Simulation summary

CoMo2Nb3 (P4/mmm) / DFT (PBEsol) / cell volume (6 atoms) 93.17 Å³
Al5CoNiTa (Pmm2) / r2SCAN meta-GGA / cell volume (8 atoms) 110.4 Å³
MoO6W (Amm2) / rev-vdW-DF2 / cell volume 203.7 Å³ / number of formula units Z 2
RhCu2 (Immm) / MS1 / cell volume (6 atoms) 73.32 Å³